1. CaMg14Sn (Amm2): DFT (r2SCAN) energy above hull 84 meV/atom, cohesive energy 1.87 eV/atom, states at Fermi level 0.42 per eV per atom, unenhanced Sommerfeld coefficient 16.0 mJ/(mol K²), density 2.20 g/cm³, formation energy with spin-orbit coupling -0.037 eV/atom
2. monoclinic Y2InSi (P21/m): DFT (r2SCAN) energy above hull 41 meV/atom, cohesive energy 4.56 eV/atom, states at Fermi level 0.64 per eV per atom, unenhanced Sommerfeld coefficient 6.08 mJ/(mol K²), density 5.31 g/cm³
3. tetragonal LaMnC (P4/nmm): r2SCAN+rVV10 energy above hull 50 meV/atom, cohesive energy 5.32 eV/atom, states at Fermi level 0.65 per eV per atom, unenhanced Sommerfeld coefficient 4.59 mJ/(mol K²), density 6.55 g/cm³
4. Nb2Mo (I4/mmm): DFT (r2SCAN) energy above hull 0.0 meV/atom, cohesive energy 6.26 eV/atom, states at Fermi level 0.85 per eV per atom, unenhanced Sommerfeld coefficient 6.00 mJ/(mol K²), density 9.11 g/cm³